DFT results

Task: estimate the r2SCAN result for Ba4AgAu3 (space group Pmm2).
Answer: width of hyperbolic range 0.00 eV and mean interband ε2 from 800 to 2500 nm 19

Task: estimate the r2SCAN result for a Bi3O7V(01-1) slab (space group P-1).
Answer: surface energy 0.46 J/m²

Q: What does r²SCAN and PBEsol+U give for Cu2FeSe4Si (space group I-42m)?
A: The electronic permittivity is 10.5, the ionic permittivity is 1.49, the refractive index is 3.23, the birefringence is 0.079, the reflectance below the gap is 0.278 and the electronic polarisability is 30.5 Å³ per formula unit.

Q: What does PBEsol give for FeNbV (space group Imma) ((010)-plane biaxial strain: +2.4%, cell clamped out of plane)?
A: The lowest optical phonon at the zone centre (negative if imaginary) is 111.2 cm⁻¹.